At the DFT (r2SCAN) level, LaNiIn5 (space group P4/mmm) shows a DOS at the Fermi level of 0.48 per eV per atom. At the DFT (r2SCAN) level, La2Ni3RhSi4 (space group P-4m2) shows a DOS at the Fermi level of 0.47 per eV per atom. At the DFT (r2SCAN) level, Li2MgIr (space group P-43m) shows a DOS at the Fermi level of 0.32 per eV per atom. According to DFT (r2SCAN), YPd5Ga (space group P4/mmm) has a DOS at the Fermi level of 0.29 per eV per atom. At the DFT (r2SCAN) level, Ba2MgAg4Al3 (space group P-4m2) shows a DOS at the Fermi level of 0.73 per eV per atom. At the DFT (r2SCAN) level, Au2ZnGa8 (space group C2/m) shows a DOS at the Fermi level of 0.29 per eV per atom. According to DFT (r2SCAN), Ta2VRh (space group Ama2) has a DOS at the Fermi level of 0.46 per eV per atom. According to r2SCAN+rVV10, InSn2Bi (space group I-42d) has a DOS at the Fermi level of 0.11 per eV per atom. According to DFT (r2SCAN), V2MnNiIr2Al2 (space group P-4m2) has a DOS at the Fermi level of 0.64 per eV per atom. According to DFT (r2SCAN), Ca2Cu2Al (space group C2/c) has a DOS at the Fermi level of 0.63 per eV per atom. At the DFT (r2SCAN) level, Mg5TiIr6 (space group Immm) shows a DOS at the Fermi level of 0.34 per eV per atom. At the DFT (r2SCAN) level, Ba8CaAu4 (space group C2/m) shows a DOS at the Fermi level of 0.85 per eV per atom. At the DFT (r2SCAN) level, Sr2MgRh4Ga3 (space group P-4m2) shows a DOS at the Fermi level of 0.34 per eV per atom. At the DFT (r2SCAN) level, LuIr2 (space group Fd-3m) shows a DOS at the Fermi level of 0.55 per eV per atom. According to DFT (r2SCAN), Ba2InGa4Sn3 (space group P-4m2) has a DOS at the Fermi level of 0.28 per eV per atom. According to DFT (r2SCAN), CaAg4ZnGa2 (space group R-3m) has a DOS at the Fermi level of 0.33 per eV per atom. At the r2SCAN+rVV10 level, Eu4Bi2O (space group I4/mmm) shows a DOS at the Fermi level of 0.073 per eV per atom. At the DFT (r2SCAN) level, NpCo2B6 (space group Immm) shows a DOS at the Fermi level of 0.23 per eV per atom. According to DFT (r2SCAN), Y2CoRu3 (space group R-3m) has a DOS at the Fermi level of 0.66 per eV per atom. According to r2SCAN+rVV10, La2RuSe (space group P4mm) has a DOS at the Fermi level of 0.22 per eV per atom. According to DFT (r2SCAN), YbPd2As2 (space group I4/mmm) has a DOS at the Fermi level of 0.48 per eV per atom. According to DFT (r2SCAN), Hf2Co12P7 (space group P-6) has a DOS at the Fermi level of 0.29 per eV per atom. According to r2SCAN+U+rVV10, K2LiNiBr6 (space group R-3m) has a DOS at the Fermi level of 0.28 per eV per atom. At the DFT (r2SCAN) level, Cu3SiSe2S2 (space group C2) shows a DOS at the Fermi level of 0.75 per eV per atom.